DFT results

Within DFT-LDA, CoSn in No. 221 is found to have a net magnetic moment of 0.18 μB/atom.
KYSb4O12 in P-31m was studied in DFT (r2SCAN), where its net magnetic moment equals 0.00 μB/atom.
Within r²SCAN+rVV10, Ti2N2ClF in No. 11 is found to have a net magnetic moment of 0.00 μB/atom.
BiF3 in No. 176 was studied in DFT (r2SCAN), where its net magnetic moment equals 0.00 μB/atom.
Within DFT (r2SCAN), CrP2 in No. 58 is found to have a net magnetic moment of 0.00 μB/atom.
Within r²SCAN+D4, SeOCl2 in No. 4 is found to have a net magnetic moment of 0.00 μB/atom.
LaPd2Sb2 in No. 129 was studied in DFT (r2SCAN), where its net magnetic moment equals 0.00 μB/atom.
Within DFT (PBE), Eu2AuAs in No. 166 is found to have a net magnetic moment of 3.48 μB/atom.
RbMnI3 in Imma was studied in DFT (r2SCAN), where its net magnetic moment equals 0.00 μB/atom.
Within DFT (r2SCAN), La2Zr2O7 in Fd-3m is found to have a net magnetic moment of 0.00 μB/atom.
NbSeI3 in No. 15 was studied in r²SCAN+D4, where its net magnetic moment equals 0.00 μB/atom.
MoOBr2 in C2/m was studied in optB86b-vdW, where its net magnetic moment equals 0.00 μB/atom.
Within DFT (r2SCAN), ScPtAl in P63/mmc is found to have a net magnetic moment of 0.00 μB/atom.
Ti3MoC4 in No. 123 was studied in DFT (r2SCAN), where its net magnetic moment equals 0.00 μB/atom.
Within DFT (r2SCAN), Cs2HgPt2Se4 in No. 69 is found to have a net magnetic moment of 0.00 μB/atom.
Within r²SCAN+rVV10, CsAu2P in No. 166 is found to have a net magnetic moment of 0.00 μB/atom.